Computed values

* Zr8C4O (P-4m2): DFT (r2SCAN) rms atomic displacement of zirconium per Cartesian direction at 298 K 0.062 angstrom, rms atomic displacement of carbon per Cartesian direction at 298 K 0.066 angstrom, rms atomic displacement of oxygen per Cartesian direction at 298 K 0.074 angstrom
* Tl2SrO4 (Pnma): DFT (r2SCAN) K0 117 GPa